Task: estimate the DFT-r2SCAN result for intermetallic BaIn₄Sn₃ (space group P4/mmm) (remark: metallic, and in good metals electrons carry most of the heat).
Answer: bulk modulus divided by modulus of rigidity 3.17, longitudinal sound velocity vL 2.99 km/s, vt 1.41 km/s, Debye-averaged speed of sound 1.59 km/s, ΘD 150 K and minimum lattice thermal conductivity 0.33 W/m·K

Task: estimate the DFT-r2SCAN result for the sodium samarium thulium oxide Na₃SmTm₂O₆ (space group C2/m).
Answer: nearest-neighbour Tm–O distance 2.25 Å, nearest-neighbour Sm–O distance 2.34 Å and nearest-neighbour Na–O distance 2.44 Å

Task: estimate the DFT-r2SCAN result for intermetallic Ca₄Mg₂Ag₅ (space group Ibam).
Answer: Ag 4d electron count per atom (filled states) 9.9 and centre of gravity of the occupied Ag 4d states with respect to the Fermi energy -5.10 eV

Q: What does r²SCAN with HSE06 band edges give for Si incorporated on the Al sublattice in zinc aluminum oxide ZnAl₁₀O₁₆ (space group R3m) (lattice site 3a (0 0 0.31), growth environment most favourable for its incorporation) (remark: further charges may be stable)?
A: The defect formation enthalpy with the Fermi energy at midgap is 0.38 eV.

Task: estimate the r²SCAN+rVV10 result for the thallium cerium selenide TlCeSe₂ (space group R3̄m).
Answer: 11 component of the elastic stiffness tensor in Voigt notation 73.0 GPa, 12 component of the elastic stiffness tensor in Voigt notation 23.1 GPa, 13 component of the elastic stiffness tensor in Voigt notation 30.0 GPa, 33 component of the elastic stiffness tensor in Voigt notation 61.5 GPa, 44 component of the elastic stiffness tensor in Voigt notation 26.6 GPa and 14 component of the elastic stiffness tensor in Voigt notation 11.3 GPa

Q: What does DFT-PBEsol give for lithium orthoniobate (Li₃NbO₄) (space group I4/mmm) (+1.5% (110) biaxial strain)?
A: The lowest zone-center optical phonon frequency (negative if imaginary) is -162.9 cm-1.

Q: What does r²SCAN+U give for the barium yttrium manganese oxide Ba₂YMn₃O₇ (space group Pmmm)?
A: The nearest-neighbour Mn–O distance is 1.94 Å, the nearest-neighbour Y–O distance is 2.41 Å and the nearest-neighbour Ba–O distance is 2.80 Å.

Task: estimate the DFT-r2SCAN result for intermetallic Nb₂V₃Ni (space group R3̄m).
Answer: V–V nearest-neighbor distance 2.45 Å, nearest-neighbour V–Ni distance 2.52 Å and nearest-neighbour Nb–Ni distance 2.87 Å

Q: What does DFT-r2SCAN give for layered perovskite Ta₂SrLi₂O₇ (space group Cmcm)?
A: The electron band mass is 0.50 m0.

Task: estimate the DFT-r2SCAN result for the tin tantalum selenide SnTa₄Se₈ (space group P6₃/mmc).
Answer: tin electric field gradient (Vzz) -0.64 ×10²¹ V/m² and asymmetry parameter η of the Sn EFG tensor 0.00

Q: What does DFT-r2SCAN give for intermetallic Sc₂Pt₅Au (space group Pbam)?
A: The reflectance at a wavelength of 450 nm is 68 %, the reflectance at a wavelength of 550 nm is 64 %, the reflectance at a wavelength of 633 nm is 61 % and the reflectance at a wavelength of 650 nm is 59 %.

Q: What does DFT-HSE06 give for W incorporated on the Hf site in a-Hf₁₈.₁₈N₁₈.₁₈O₄₅.₄₅Si₁₈.₁₈ (remark: this method missed its lab check in oxides; a learned potential made the glass)?
A: The trap level σ over sites (vertical transition +2 → +1, energies from Ev) is 0.28 eV, the trap level σ over sites (vertical transition +1 → +2, energies from Ev) is 0.36 eV, the trap level σ over sites (vertical transition +1 → 0, energies from Ev) is 0.27 eV, the trap level σ over sites (vertical transition 0 → +1, energies from Ev) is 0.34 eV and the trap level σ over sites (vertical transition -1 → 0, energies from Ev) is 0.28 eV.

Task: estimate the r²SCAN with HSE06 band edges result for O incorporated on the P sublattice in BeGeP₂ (space group I4̄2d) (in the growth limit that most favours this defect).
Answer: defect formation enthalpy with the Fermi energy at midgap 3.53 eV

Task: estimate the r²SCAN+rVV10 result for the rubidium thallium copper iodide RbTlCu₂I₄ (space group I222).
Answer: ΔEf -0.62 eV atom⁻¹

Task: estimate the r²SCAN+U result for the barium cobalt niobium oxide Ba₈CoNb₆O₂₄ (space group P3̄m1).
Answer: depth of the opposite-spin VBM below the overall VBM 0.40 eV and width of the fully spin-polarized energy window above the CBM 0.24 eV

Task: estimate the DFT-HSE06 result for Br incorporated on the Se sublattice in InSiSe₃ (space group P3̄1m) (remark: further charges may be stable).
Answer: trap level Et − Ev (+/0) 1.62 eV and trap depth Ec − Et (+/0) 0.01 eV

Q: What does Stillinger-Weber (force field) give for HgCdSSe (space group P63mc)?
A: The lowest zone-center optical phonon frequency (negative if imaginary) is 39.20 cm-1.

Q: What does r²SCAN+U and HSE06 give for the silver chromium fluoride Ag₂CrF₅ (space group Immm)?
A: The static dielectric constant is 6.8.

Task: estimate the DFT-r2SCAN result for the barium indium germanide BaIn₂Ge₂ (space group P3̄m1).
Answer: barium 5d density of states at the Fermi energy per eV per barium atom 0.027, indium 5s density of states at the Fermi energy per eV per indium atom 0.016, indium 5p density of states at the Fermi energy per eV per indium atom 0.024, germanium 4s density of states at the Fermi energy per eV per germanium atom 0.006 and germanium 4p density of states at the Fermi energy per eV per germanium atom 0.12

Task: estimate the r²SCAN+rVV10 result for Tl₂SI₆ (space group Fm3̄m).
Answer: calculated lowest direct bandgap including spin-orbit interaction 0.60 eV

Task: estimate the DD-RSH-CAM result for a missing Zn atom in zinc gallium aluminum oxide ZnGaAlO₄ (space group Imma).
Answer: trap level Et − Ev (4+/2+) 1.83 eV, trap depth Ec − Et (4+/2+) 4.95 eV, trap depth Ec − Et (2+/+) 4.80 eV, trap level Et − Ev (+/-) 2.41 eV and trap depth Ec − Et (+/-) 4.37 eV

Q: What does r²SCAN+U give for Tb2Co(SO4)2(TeO3)2 (space group P-1)?
A: The site-projected moment m(Co), neglecting 4f moments is 2.61 Bohr magnetons.

Q: What does PET-OMat-S (machine-learned potential) give for intermetallic W₂Ir₃Co₃ (space group P6̄m2)?
A: The lowest zone-center optical phonon frequency (negative if imaginary) is 100.4 cm-1.

Q: What does r²SCAN+rVV10 with dielectric-dependent hybrid r²SCAN band edges give for F-43m AlAs(110) on I-42d MgGeAs2(110) (remark: not checked against measurements)?
A: The Ev(film) - Ev(substrate) is -0.29 eV and the Ec(film) - Ec(substrate) is 0.26 eV.